PbCdCs2 (Cmcm) by HSE06+D3 → volume 44.0 Å³ per atom
VPd6In (P4/mmm) by DFT-r2SCAN → volume 15.2 Å³ per atom
RhTa6Sb (Pm-3), 1 + 1 superlattice by DFT-r2SCAN → volume 17.7 Å³ per atom
Ti10CuSn7 (P-31m) by DFT-r2SCAN → volume 18.3 Å³ per atom
Ga4CuLa (Cmcm) by DFT-r2SCAN → volume 18.8 Å³ per atom
BaSr3Sn2Te6 (P1) by DFT-r2SCAN → volume 38.0 Å³ per atom
In2SrSe4 (I422) by MACE-MPA-0 (machine-learned potential) → volume 30.4 Å³ per atom
SnGaNb6 (Pm-3) by SevenNet-0 (machine-learned potential) → volume 18.3 Å³ per atom